Calculated properties

We ran r2SCAN meta-GGA on Na3Ba2NpO6 [No. 12] and found that its nearest-neighbour Np–O distance is 2.15 angstrom, its nearest-neighbour Na–O distance is 2.36 angstrom and its nearest-neighbour Ba–O distance is 2.64 angstrom. When C3H20Cl2N2O5Pt [No. 2] is calculated with r2SCAN+SOC, the SOC-corrected r2SCAN band gap is 2.40 eV. When Li2Co3MnO8 [No. 12] is calculated with HSE06 hybrid DFT, the computed bandgap is 2.36 eV. We ran r2SCAN meta-GGA on TiCrB2 [No. 38] and found that its real relative permittivity (n² − k²) at 633 nm is 2.6 and its absorptive part ε2 of the complex permittivity for 633 nm light is 20. When In2GaPAs2 [No. 156] is calculated with r2SCAN0, the computed widest band gap in the vicinity of the Fermi level is 1.333 eV and the computed energy of the lowest unoccupied state relative to the highest occupied state is 1.333 eV. When glassy Ta–W–Ge–O (15.2 at.% Ta, 9.4 at.% W, 3 at.% Ge and 72.3 at.% O) is calculated with r2SCAN with HSE06's shift (remark: a learned potential made the glass), the computed optical band gap (Tauc) is 4.285 eV and the refractive index (633 nm) is 1.897. We ran r2SCAN+rVV10 on LiYPaS4 [Imma] and found that its ΔEf is -1.98 eV per atom. When Ag2BiSbO4 [No. 5] (with the lattice vectors of K2BiSbO4) is calculated with RS-DDH, the computed bandgap is 2.60 eV.